[r²SCAN] O13 Te6 Zn1 (space group R3̄): shear modulus = 30.3 GPa, Young's modulus = 75.2 GPa, Poisson ratio = 0.24, density = 6.00 g/cm³, hydrostatic bulk modulus = 48.2 GPa, universal anisotropy index = 1.2
[r²SCAN] Y₂Al₂Ge (yttrium aluminum germanide) (space group Cmcm): shear modulus = 57.1 GPa, Young's modulus = 138 GPa, Poisson ratio = 0.21, density = 4.51 g/cm³, hydrostatic bulk modulus = 79.9 GPa, universal anisotropy index = 0.22
[r²SCAN] Sr2ZnIn (space group Fm-3m): shear modulus = 18.1 GPa, Young's modulus = 45.1 GPa, Poisson ratio = 0.25, density = 4.66 g/cm³, hydrostatic bulk modulus = 29.8 GPa, universal anisotropy index = 1.4
[r2SCAN+rVV10] Al2 Cl6 O1 Sn1 (space group P2₁/c): shear modulus = 6.0 GPa, Young's modulus = 15.6 GPa, Poisson ratio = 0.29, density = 2.58 g/cm³, hydrostatic bulk modulus = 12.2 GPa, universal anisotropy index = 0.94